Cl₅CsMg₂ in P-62m / r²SCAN+U+rVV10 / cell volume V (Z = 1): 219.8 Å³ / volume per atom: 27.48 Å³
Au₄Br₅Cs₄I₇ in Cmm2 / r2SCAN / cell volume V (40 atoms): 1572 Å³
Au₄Si in I-42m / WC / cell volume V: 178.5 Å³ / number of formula units Z: 2
C₂H₈ClNOGe in P-1 / r²SCAN+rVV10 / cell volume V (Z = 2): 302.5 Å³
fergusonite lutetium orthoniobate in C2/c / HSE06 / cell volume V (24 atoms): 285.2 Å³
Bi₂CaMn in P4/nmm / r²SCAN+rVV10 / cell volume V (Z = 2): 221.0 Å³
P2S2Se in R-3m / rev-vdW-DF2 / cell volume V (hexagonal axes, Z = 3): 286.4 Å³
Li4NiCrN4 in P2/c / r2SCAN / cell volume V: 207.4 Å³ / number of atoms in the cell: 20
AlAs₄Ga₃ in P3m1 / PBEsol / cell volume V: 184.0 Å³ / number of formula units Z: 1
InNi₄SbSn₂ in I4/mmm / MACE-MPA-0 (machine-learned potential) / cell volume V (Z = 2): 293.7 Å³
La₂NiO₆Rh in C2/m / r²SCAN+U / cell volume V: 244.6 Å³ / number of formula units Z: 2 / volume per atom: 12.23 Å³
CCr₂Rh₂ in R-3m / r2SCAN / cell volume V (hexagonal axes, Z = 3): 167.4 Å³